Simulation summary

According to r2SCAN, K2MgS2 in Ibam has a unit cell volume of 552.0 Å³, a number of atoms in the cell of 20 and a volume per atom of 27.60 Å³.

At the r2SCAN level, Ca2PdZn3 in R-3m shows a unit cell volume (hexagonal axes) of 344.5 Å³ and a number of formula units Z of 3.

According to r2SCAN, NaP<sub>2</sub>TlZn<sub>2</sub> in P-3m1 has a unit cell volume of 131.3 Å³, a number of atoms in the cell of 6 and a volume per atom of 21.89 Å³.

At the r2SCAN level, Mn<sub>6</sub>Ni<sub>16</sub>P<sub>7</sub> in Fm-3m shows a unit cell volume (116 atoms) of 1300 Å³.

According to HSE06, ordered Bi<sub>2</sub>S<sub>0.5</sub>Se<sub>2.5</sub> in C2/m has a unit cell volume of 616.7 Å³ and a number of atoms in the cell of 20.

According to SevenNet-0 (machine-learned potential), AsNi<sub>3</sub>Si<sub>5</sub> in P3m1 has a unit cell volume (Z = 1) of 125.0 Å³.

At the r2SCAN+D3(BJ)-ATM level, Al<sub>3</sub>BaMg in F222 shows a unit cell volume of 497.1 Å³, a number of atoms in the cell of 20 and a volume per atom of 24.86 Å³.

At the r2SCAN level, PSiY<sub>2</sub> in Cmcm shows a unit cell volume (16 atoms) of 360.3 Å³.

According to r2SCAN, Ga<sub>3</sub>N<sub>4</sub>Y in Pmn2<sub>1</sub> has a unit cell volume of 203.4 Å³ and a number of atoms in the cell of 16.

At the PBE level, CInTa<sub>2</sub> in P6<sub>3</sub>/mmc shows a unit cell volume (Z = 2) of 126.3 Å³.

At the LDA level, CaSiZn in P6<sub>3</sub>/mmc shows a unit cell volume of 117.6 Å³, a number of atoms in the cell of 6 and a volume per atom of 19.60 Å³.

At the PBEsol level, Ga<sub>2</sub>GeN<sub>4</sub>Zn in I-4 shows a unit cell volume (16 atoms) of 181.1 Å³ and a volume per atom of 11.32 Å³.